Calculated properties

- Be2PoTe (I-42d, no. 122): DFT-r2SCAN net moment per formula unit 0.00 μB
- RhOSe (Iba2): r2SCAN+rVV10 net moment per formula unit 0.00 μB
- Mo2W2ReS9Te (Cm, no. 8): r2SCAN+D3(BJ) (remark: another spin order may be lower) net moment per formula unit 0.84 μB
- Sr3Si2O7 (I4/mmm, no. 139): DFT-r2SCAN net moment per formula unit 0.00 μB
- barium plutonium tantalum oxide (Ba2PuTaO6) (Fm-3m, no. 225): DFT-r2SCAN net moment per formula unit 5.0 μB
- rubidium sodium copper phosphide (RbNaCu4P2) (R3m, no. 160): DFT-HSE06 net moment per formula unit 0.00 μB
- iron zirconium niobium oxide (FeZrNbO6) (P4_2nm, no. 102): r2SCAN+U net moment per formula unit 0.00 μB
- Y3C2Sb (P63/mmc): DFT-r2SCAN net moment per formula unit 0.41 μB
- potassium lanthanum ruthenium oxide (KLaRu2O6) (P4/mmm, no. 123): DFT-PBE (remark: doubtful; another spin order may be lower) net moment per formula unit 0.80 μB
- L12 MnNi3: DFT-r2SCAN net moment per formula unit 5.6 μB
- Ru-Co-Pt-Al compound Ru2CoPtAl4 (Cmmm, no. 65): DFT-r2SCAN net moment per formula unit 0.47 μB
- cesium copper selenide (CsCuSe4) (P2_12_12_1, no. 19): DFT-r2SCAN net moment per formula unit 0.00 μB